orthorhombic RbSnBi (C222$_1$, orthorhombic), temperature: 300 | r2SCAN | lattice thermal conductivity κ$_L$ in the c direction at 300 K from the phonon BTE with the r2SCAN functional: 0.25 W m-1 K-1
monoclinic Sr$_3$Mg$_3$Pt$_5$TiO$_{18}$ (C2, monoclinic), temperature: 300 | r2SCAN | lattice thermal conductivity κ$_L$ in the c direction at 300 K from the phonon BTE with the r2SCAN functional: 2.80 W m-1 K-1
rhombohedral ordered MgSe$_{0.5}$S$_{0.5}$ (R-3m, rhombohedral), temperature: 300 | r2SCAN+rVV10 | lattice thermal conductivity κ$_L$ in the c direction at 300 K from the phonon BTE with the r2SCAN functional: 6.01 W m-1 K-1
AlSiSe (R-3m), temperature: 300 | r2SCAN+rVV10 | lattice thermal conductivity κ$_L$ in the c direction at 300 K from the phonon BTE with the r2SCAN functional: 2.32 W m-1 K-1
GaBP2 (P-4m2), temperature: 300, grain: 20 | r2SCAN | lattice thermal conductivity κ$_L$ in the c direction at 300 K from the phonon BTE with the r2SCAN functional: 61.23 W m-1 K-1
tetragonal CuIn$_3$P$_2$S$_2$ (P-4m2, tetragonal), temperature: 300 | r2SCAN | lattice thermal conductivity κ$_L$ in the c direction at 300 K from the phonon BTE with the r2SCAN functional: 6.45 W m-1 K-1